Calculated properties

[r2SCAN+rVV10] Ba2OBr2 (Ibam): volume of the unit cell = 619.2 Å³, number of atoms in the cell = 20